{"formula": "Cs3AsO4", "sg": "Imm2", "xc": "BEEF-vdW", "conventional cell volume [Å³]": 413.3, "number of atoms in the cell": 16}
{"formula": "CdIn4As4Se", "sg": "R3m, #160", "xc": "PET-MAD-S 1.6 (machine-learned potential)", "conventional cell volume (hexagonal axes, Z = 3) [Å³]": 855.5}
{"formula": "NaFeSn", "sg": "P63/mmc", "xc": "DFT (PBE)", "remark": "not the ground state", "conventional cell volume (Z = 2) [Å³]": 117.2}
{"formula": "silver indium gallium sulfide (Ag2InGaS4)", "sg": "I-42m, #121", "xc": "r2SCAN meta-GGA", "conventional cell volume (16 atoms) [Å³]": 367.5, "volume per atom [Å³]": 22.97}
{"formula": "CdNiSeTe", "sg": "R3m, #160", "xc": "DFT (PBEsol)", "conventional cell volume (hexagonal axes) [Å³]": 291.6, "number of atoms in the cell": 12}
{"formula": "calcium phosphide (Ca3P4)", "sg": "Fdd2, #43", "xc": "PET-OMAD-S+D3(BJ) (machine-learned potential)", "conventional cell volume (56 atoms) [Å³]": 1147, "volume per atom [Å³]": 20.48}
{"formula": "manganese zirconium sulfide (Mn2Zr3S8)", "sg": "C2/m, #12", "xc": "r2SCAN meta-GGA", "conventional cell volume [Å³]": 564.9, "number of atoms in the cell": 26}
{"formula": "cadmium lead phosphide (CdPbP2)", "sg": "I-42d, #122", "xc": "PBEsol+D3", "conventional cell volume [Å³]": 410.6, "number of formula units Z": 4}
{"formula": "γ-Si3N4", "sg": "Fd-3m", "xc": "DFT (PBEsol)", "conventional cell volume (56 atoms) [Å³]": 464.9}
{"formula": "barium magnesium gold silicide (BaMgAuSi2)", "sg": "I-4m2, #119", "xc": "DFT-LDA", "conventional cell volume (Z = 2) [Å³]": 208.0}
{"formula": "H2SiCO", "sg": "P4/m, #83", "xc": "r2SCAN+rVV10", "conventional cell volume (20 atoms) [Å³]": 200.2}
{"formula": "cerium copper silicide (CeCu2Si2)", "sg": "I4/mmm, #139", "xc": "DFT (PBEsol)", "conventional cell volume [Å³]": 158.8, "number of formula units Z": 2, "volume per atom [Å³]": 15.88}
{"formula": "rock-salt potassium fluoride", "xc": "PW91", "conventional cell volume (8 atoms) [Å³]": 158.1, "volume per atom [Å³]": 19.77}
{"formula": "BaHfSi3S9", "sg": "P-6c2, #188", "xc": "r2SCAN meta-GGA", "conventional cell volume (Z = 2) [Å³]": 736.4, "volume per atom [Å³]": 26.30}
{"formula": "antifluorite Li2Te", "sg": "Fm-3m", "xc": "RPBE", "conventional cell volume (12 atoms) [Å³]": 287.8, "volume per atom [Å³]": 23.98}
{"formula": "ditellurium iodide", "sg": "C2/m, #12", "xc": "HSE06+D3(BJ)", "conventional cell volume [Å³]": 425.6, "number of formula units Z": 4}
{"formula": "chromium(II) oxide", "sg": "P42/mmc, #131", "xc": "CHGNet 0.3.0 (machine-learned potential)", "remark": "not the ground state", "conventional cell volume (Z = 2) [Å³]": 50.82}
{"formula": "hafnium molybdenum phosphide (HfMoP2)", "sg": "Imm2, #44", "xc": "DFT (PBE)", "conventional cell volume [Å³]": 129.7, "number of atoms in the cell": 8}
{"formula": "GaAs5Se6Te3", "sg": "P3m1, #156", "xc": "MACE-MPA-0+D3(BJ) (machine-learned potential)", "conventional cell volume (15 atoms) [Å³]": 359.9}
{"formula": "CsBC3ClF9", "sg": "P213", "xc": "r2SCAN meta-GGA", "conventional cell volume [Å³]": 914.4, "number of atoms in the cell": 60}
{"formula": "nickel indium phosphide (Ni3InP5)", "sg": "P2/m, #10", "xc": "r2SCAN+rVV10", "conventional cell volume (18 atoms) [Å³]": 263.7}
{"formula": "normal spinel magnesium orthostannate", "sg": "Fd-3m, #227", "xc": "HSE06 hybrid DFT", "conventional cell volume [Å³]": 628.3, "number of formula units Z": 8, "volume per atom [Å³]": 11.22}
{"formula": "Ni6SnSb", "sg": "Pmm2", "xc": "r2SCAN meta-GGA", "conventional cell volume [Å³]": 100.2, "number of formula units Z": 1}
{"formula": "Cu-Ag-In compound CuAg3In", "sg": "Cm, #8", "xc": "DFT (PBEsol)", "conventional cell volume (10 atoms) [Å³]": 165.0, "volume per atom [Å³]": 16.50}
{"formula": "Ag2HgSnTeSe3", "sg": "P1, #1", "xc": "optB86b-vdW", "conventional cell volume [Å³]": 236.7, "number of atoms in the cell": 8}
{"formula": "LaZnPS", "sg": "R-3m, #166", "xc": "HSE06 hybrid DFT", "conventional cell volume (hexagonal axes) [Å³]": 559.2, "number of atoms in the cell": 24}
{"formula": "TiTaSi", "sg": "P4/nmm", "xc": "r2SCAN meta-GGA", "conventional cell volume [Å³]": 99.10, "number of atoms in the cell": 6}
{"formula": "γ-molybdenum monocarbide", "xc": "r2SCAN+rVV10", "conventional cell volume (2 atoms) [Å³]": 20.58}
{"formula": "tetragonal MnFeAs", "xc": "r2SCAN meta-GGA", "conventional cell volume (6 atoms) [Å³]": 87.78, "volume per atom [Å³]": 14.63}
{"formula": "Mo4AgGeC2", "sg": "P-6m2", "xc": "HSE12s", "conventional cell volume (8 atoms) [Å³]": 107.4}
{"formula": "RbBiP2O7", "sg": "Cm, #8", "xc": "r2SCAN meta-GGA", "conventional cell volume [Å³]": 358.4, "number of formula units Z": 2, "volume per atom [Å³]": 16.29}
{"formula": "Sb5As3Se12", "sg": "Pm, #6", "xc": "PET-OMat-S+D3(BJ) (machine-learned potential)", "conventional cell volume [Å³]": 512.0, "number of atoms in the cell": 20}